{"formula": "RhYSi", "sg": "Pnma", "xc": "r2SCAN", "mean imaginary part of the interband dielectric function from 800 to 2500 nm": 27}
{"formula": "RbKGa2Cl8", "sg": "R-3", "xc": "r²SCAN+rVV10", "enthalpy of formation [eV per atom]": -1.79}
{"formula": "Co2SrAsP", "sg": "I4mm", "xc": "r²SCAN with spin–orbit coupling", "Co orbital magnetic moment (spin quantization axis along a) [μB]": 0.013}
{"formula": "Al2Ag2TeSe3", "sg": "C2", "xc": "r²SCAN+rVV10", "stiffness matrix element C44 [GPa]": 22.0, "stiffness matrix element C55 [GPa]": 14.3, "stiffness matrix element C66 [GPa]": 21.9, "stiffness matrix element C15 [GPa]": -7.6, "stiffness matrix element C25 [GPa]": 0.9, "stiffness matrix element C35 [GPa]": 3.3}